DFT results

* TlSbO3 [R-3]: HSE06 computed minimum vertical gap between the valence and conduction bands 3.53 eV
* Y2MoO6 [I41/acd]: HSE06 computed minimum vertical gap between the valence and conduction bands 4.10 eV, density 5.30 g/cm³, energy relative to competing phases 19 meV/atom
* Sn3Se2S4 [C2/m]: HSE06 computed minimum vertical gap between the valence and conduction bands 2.07 eV
* TaReO6 (tantalum rhenium oxide) [P-1], without spin polarization: r2SCAN+rVV10 computed minimum vertical gap between the valence and conduction bands 1.68 eV
* BeSiF6 [R-3]: HSE06 computed minimum vertical gap between the valence and conduction bands 10.93 eV, density 3.31 g/cm³, energy relative to competing phases 155 meV/atom
* KLiBe2As2 (potassium lithium beryllium arsenide) [P4mm]: r2SCAN computed minimum vertical gap between the valence and conduction bands 1.65 eV
* gallium triiodide (GaI3) [P2_1/c]: r2SCAN+D4 computed minimum vertical gap between the valence and conduction bands 2.54 eV
* CuFeF6 (copper iron fluoride) [P2_1/c]: r2SCAN computed minimum vertical gap between the valence and conduction bands 1.20 eV
* Rb2N3Br [I4/mmm]: HSE06 computed minimum vertical gap between the valence and conduction bands 5.60 eV
* RbGeSiH [P3m1]: r2SCAN computed minimum vertical gap between the valence and conduction bands 1.71 eV
* RbSm2CuSe4 (rubidium samarium copper selenide) [Cmcm]: HSE06 (remark: 4f levels left out) computed minimum vertical gap between the valence and conduction bands 1.80 eV
* PbGe2Se2S [Ama2]: HSE06 computed minimum vertical gap between the valence and conduction bands 1.20 eV
* ZrS2Br2 [C2/m]: HSE06 computed minimum vertical gap between the valence and conduction bands 2.34 eV
* Ca4NiO5 (calcium nickel oxide) [C2/m]: r2SCAN+U computed minimum vertical gap between the valence and conduction bands 3.83 eV
* LuHfF7 (lutetium hafnium fluoride) [Imm2]: HSE06 computed minimum vertical gap between the valence and conduction bands 9.00 eV
* CsIOCl2 [Pba2]: HSE06 computed minimum vertical gap between the valence and conduction bands 2.66 eV
* Cs10Cu9Cl20 (cesium copper chloride) [P-1]: r2SCAN computed minimum vertical gap between the valence and conduction bands 0.57 eV
* RbBa2F5 (rubidium barium fluoride) [R3m]: HSE06 computed minimum vertical gap between the valence and conduction bands 7.97 eV, density 4.42 g/cm³, energy relative to competing phases 51 meV/atom
* Li3AgO2 (lithium silver oxide) [Ibam]: HSE06 computed minimum vertical gap between the valence and conduction bands 3.23 eV
* Ag2RaSnS4 (silver radium tin sulfide) [I-42m]: HSE06 computed minimum vertical gap between the valence and conduction bands 2.46 eV
* TlPbAcCl6 (thallium lead actinium chloride) [Imm2]: HSE06 computed minimum vertical gap between the valence and conduction bands 4.51 eV
* NaCaAs (sodium calcium arsenide) [Pnma]: r2SCAN computed minimum vertical gap between the valence and conduction bands 1.75 eV
* K3AlAs2O6 [P-3m1]: HSE06 computed minimum vertical gap between the valence and conduction bands 4.93 eV
* beta-calcium tetraborate: HSE06 computed minimum vertical gap between the valence and conduction bands 8.93 eV
* alpha-silver gallium oxide [R-3m]: HSE06 computed minimum vertical gap between the valence and conduction bands 3.45 eV, density 7.23 g/cm³, energy relative to competing phases -36 meV/atom [lab value: AgGaO2 (β, cristobalite structure, Pna21): band gap = 2.18 eV]
* Fe3ScO6 (iron scandium oxide) [R3]: r2SCAN computed minimum vertical gap between the valence and conduction bands 1.83 eV
* Cs4HgP2 [R-3m]: HSE06 computed minimum vertical gap between the valence and conduction bands 1.80 eV
* RbPbLuF6 (rubidium lead lutetium fluoride) [P1], without spin polarization: PBE computed minimum vertical gap between the valence and conduction bands 5.26 eV
* Sm2O3 [P-3m1]: HSE06 (remark: 4f levels left out) computed minimum vertical gap between the valence and conduction bands 5.92 eV [lab value: Sm2O3 (cubic, Ia-3): band gap = 5.0 eV]
* Ca3Hg2I6 (calcium mercury iodide) [R-3m]: HSE06 computed minimum vertical gap between the valence and conduction bands 3.27 eV
* Bi2LuO4Br [P4/mmm]: HSE06 computed minimum vertical gap between the valence and conduction bands 2.78 eV
* LiBH4 [F-43m]: HSE06 computed minimum vertical gap between the valence and conduction bands 8.53 eV